BaPt2Au3 (P6/mmm)
functional: PET-OMAD-S (machine-learned potential)
cell volume V (6 atoms): 122.3 Å³

monoclinic NaSbO2(OH)2 (C2/c)
functional: r2SCAN+rVV10
cell volume V (Z = 4): 344.3 Å³
volume per atom: 10.76 Å³

lacunar spinel GaNb4S8
functional: revTPSS
cell volume V: 998.9 Å³
number of atoms in the cell: 52

Zn2In2PNO2 (Pm)
functional: DFT (PBEsol)
cell volume V: 124.9 Å³
number of atoms in the cell: 8
volume per atom: 15.62 Å³

monoclinic AgHg2GaSe3S (Cm)
functional: DFT (r2SCAN)
cell volume V: 420.5 Å³
number of atoms in the cell: 16

Cs4BeSb2 (R-3m)
functional: DFT (r2SCAN)
cell volume V (hexagonal axes, 21 atoms): 1068 Å³

trigonal ordered WSe0.5Te1.5 (P3m1)
functional: rev-vdW-DF2
cell volume V: 145.0 Å³
number of atoms in the cell: 6
volume per atom: 24.16 Å³

W2NCl8 (P-1)
functional: r2SCAN+U+rVV10
cell volume V: 268.3 Å³
number of atoms in the cell: 11
volume per atom: 24.39 Å³

orthorhombic CsNdZnTe3 (Cmcm)
functional: r2SCAN+rVV10
cell volume V: 894.0 Å³
number of atoms in the cell: 24
volume per atom: 37.25 Å³

tetragonal CaB2C2 (I4/mcm)
functional: HSE06+D3
cell volume V: 204.0 Å³
number of formula units Z: 4

rhombohedral Zn2TiSnO6 (R3)
functional: rigid-ion Morse (force field)
cell volume V (hexagonal axes, Z = 3): 316.9 Å³

orthorhombic Cr2WCo5 (Cmmm)
functional: DFT (r2SCAN)
remark: doubtful
cell volume V (16 atoms): 186.9 Å³

Li2V2Se3S (P3m1)
functional: DFT (PBEsol)
cell volume V: 126.9 Å³
number of formula units Z: 1
volume per atom: 15.86 Å³

BaYAgS3 (Cmcm)
functional: DFT (PBEsol)
cell volume V: 559.0 Å³
number of formula units Z: 4
volume per atom: 23.29 Å³

tetragonal CrMnAl (I4mm)
functional: DFT (PBEsol)
cell volume V (6 atoms): 69.97 Å³

orthorhombic NbRhGe (Pnma)
functional: DFT (r2SCAN)
cell volume V (Z = 4): 184.8 Å³

scheelite-type BaWO4 (I41/a)
functional: sX-LDA
cell volume V: 376.8 Å³
number of formula units Z: 4

tetragonal NaFe2Al2H12 (P-4m2)
functional: DFT (r2SCAN)
cell volume V: 151.3 Å³
number of atoms in the cell: 17
volume per atom: 8.900 Å³

orthorhombic C3O2 (Cmc21)
functional: r2SCAN+rVV10
cell volume V (20 atoms): 208.6 Å³

monoclinic Zn8SbP7Se8S16 (Cm)
functional: r2SCAN+D4
cell volume V: 1714 Å³
number of atoms in the cell: 80

PdGa15RhSn7O40 (P1)
functional: r2SCANh
cell volume V: 761.0 Å³
number of atoms in the cell: 64

Pd2In (Pnma)
functional: r2SCAN+SOC
cell volume V (Z = 4): 198.1 Å³
volume per atom: 16.51 Å³

MgGeS2 (P63mc)
functional: rVV10
cell volume V: 187.5 Å³
number of formula units Z: 2
volume per atom: 23.43 Å³

PdNi2AgSn2 (Cmmm)
functional: HSE12s
cell volume V (Z = 2): 214.0 Å³